DFT results

## IrRh2Fe3Pt2 in Fmmm
DFT-PBEsol results
remark: another spin order may be lower
magnetic moment: 10.28 μB/formula unit

## Fe2GaSi in P4/mmm
DFT-HSE06 results
magnetic moment: 0.00 μB/formula unit